Calculated properties

We ran r²SCAN on V₅Cu (#65) and found that its unit-cell volume is 158.4 Å³ and its number of atoms in the cell is 12. When Rb₄Ge(P₂Se₆)₂ (#29) is calculated with HSE06+D3, the cell volume V (84 atoms) is 2372 Å³. We ran BEEF-vdW on rock-salt TaC (#225) and found that its volume of the conventional unit cell is 89.60 Å³, its number of atoms in the cell is 8 and its volume per atom is 11.20 Å³. We ran SevenNet-l3i5 (machine-learned potential) on Zr3O2 (R-3c) and found that its unit cell volume (hexagonal axes) is 436.9 Å³ and its number of formula units Z is 6. We ran GGA-PBE on Cd₅I₈Br₂ (#82) and found that its conventional cell volume is 1975 Å³ and its number of formula units Z is 2. We ran AM05 on Mg₃CdS₃Se (#8) and found that its volume of the conventional unit cell is 386.6 Å³, its number of formula units Z is 2 and its volume per atom is 24.16 Å³. When BaCaHfZrO₆ (#216) is calculated with r²SCAN, the unit cell volume (40 atoms) is 570.4 Å³ and the volume per atom is 14.26 Å³. When Rb₂PrUS₄ (#10) is calculated with r2SCAN+rVV10, the unit cell volume (Z = 1) is 232.6 Å³. When MgHg₃S₄ (#121) is calculated with r²SCAN, the cell volume is 401.1 Å³ and the number of formula units Z is 2. We ran GGA-PBEsol on Ga3NAs2 (I-4m2) and found that its cell volume V (Z = 2) is 220.0 Å³ and its volume per atom is 18.33 Å³. When Ti8Mn3Ag (P4/mmm) is calculated with DFT-LDA, the unit cell volume is 169.8 Å³ and the number of formula units Z is 1. When Fr₂Na₂TeSe (#74) is calculated with PET-MAD-S 1.6 (machine-learned potential), the unit cell volume is 914.0 Å³ and the number of formula units Z is 4. When Pb₃Sb (#47) is calculated with r²SCAN, the unit cell volume (Z = 1) is 122.3 Å³ and the volume per atom is 30.58 Å³. When Ti₃(AsO₄)₄ (#203) is calculated with HSE, the unit cell volume (Z = 8) is 2990 Å³. We ran r2SCAN+rVV10 on K2Y4Sn2S11 (P4/ncc) and found that its conventional cell volume (Z = 4) is 2071 Å³. We ran MACE-MPA-0 (machine-learned potential) on ScCuP₂ (#129) and found that its conventional cell volume (Z = 2) is 120.3 Å³ and its volume per atom is 15.04 Å³. We ran GGA-PBEsol on CdSbP (#5) and found that its unit-cell volume (Z = 4) is 309.5 Å³. We ran r2SCAN+rVV10 on ecandrewsite (ZnTiO₃) and found that its cell volume V (hexagonal axes) is 306.3 Å³ and its number of atoms in the cell is 30. When TiNb₅W₂Al₄ (#107) is calculated with r²SCAN, the unit-cell volume is 399.2 Å³ and the number of formula units Z is 2. When K₃Na₂ThP₃ (#12) is calculated with r2SCAN+rVV10, the volume of the unit cell (Z = 4) is 1091 Å³ and the volume per atom is 30.30 Å³. We ran r2SCAN+rVV10 on CdGaSbTe (#160) and found that its cell volume V (hexagonal axes) is 377.3 Å³ and its number of atoms in the cell is 12. We ran GGA-PBEsol on HfTaW₂C (#123) and found that its volume of the unit cell (5 atoms) is 75.50 Å³. When SrAg₂Ge₂ (#139) is calculated with r²SCAN, the volume of the conventional unit cell (10 atoms) is 215.0 Å³. When TaSbO₄ (#9) is calculated with HSE, the conventional cell volume (Z = 4) is 328.6 Å³ and the volume per atom is 13.69 Å³. When NiVTe2 (Pmna) is calculated with r²SCAN, the unit cell volume is 369.0 Å³ and the number of formula units Z is 4. We ran r²SCAN on CaNbO₃ (#161) and found that its unit cell volume (hexagonal axes) is 372.3 Å³, its number of formula units Z is 6 and its volume per atom is 12.41 Å³. We ran SevenNet-0 (machine-learned potential) on NbMoIr₆ (#187) and found that its unit cell volume (8 atoms) is 120.1 Å³. We ran r²SCAN on ThIn (#62) and found that its unit-cell volume (Z = 4) is 243.0 Å³. When SbAs (#5) is calculated with GGA-PBEsol, the conventional cell volume (16 atoms) is 415.3 Å³ and the volume per atom is 25.95 Å³. When Ni₂Cu (#15) is calculated with r²SCAN, the unit-cell volume (12 atoms) is 129.6 Å³ and the volume per atom is 10.80 Å³. When AuVSe₂ (#194) is calculated with r²SCAN, the cell volume (8 atoms) is 166.9 Å³ and the volume per atom is 20.86 Å³. When Cu2GeSe3 (Cc) is calculated with HSE, the volume of the conventional unit cell (24 atoms) is 523.9 Å³.